We ran r2SCAN on Zn5HfSc2 (#139) and found that its net magnetic moment μ is 0.1 Bohr magnetons per atom.
We ran r2SCAN+rVV10 on CBi2 (#3) and found that its net magnetic moment μ is 0.0 Bohr magnetons per atom.
We ran r2SCAN+U+rVV10 on Cr2InTl3Cl9 (#164) and found that its net magnetic moment μ is 0.0 Bohr magnetons per atom.
We ran HSE06 on Al2PdBaO5 (#63) and found that its net magnetic moment μ is 0.0 Bohr magnetons per atom.
When WTaK2O6 (#225) is calculated with r2SCAN+U, the net magnetic moment μ is 0.0 Bohr magnetons per atom.
When AmSrRaSbO6 (#2) is calculated with r2SCAN, the net magnetic moment μ is 0.6 Bohr magnetons per atom.
We ran PBEsol on Mo5B6 (Cmmm) and found that its net magnetic moment μ is 0.0 Bohr magnetons per atom.
When ReK2F8 (#62) is calculated with r2SCAN+rVV10 (remark: the magnetic order is undecided), the net magnetic moment μ is 0.1 Bohr magnetons per atom.
We ran PBEsol on ZrTb3P4 (#65) and found that its net magnetic moment μ is 2.2 Bohr magnetons per atom.
When Hf2MnCo3 (R-3m) is calculated with r2SCAN, the net magnetic moment μ is 0.9 Bohr magnetons per atom.
When Co3SrO6 (#12) is calculated with r2SCAN+U, the net magnetic moment μ is 0.0 Bohr magnetons per atom.
We ran r2SCAN on Np2S5 (#137) (remark: doubtful: the k-mesh, or the interpolation on it, may be too coarse) and found that its net magnetic moment μ is 0.9 Bohr magnetons per atom.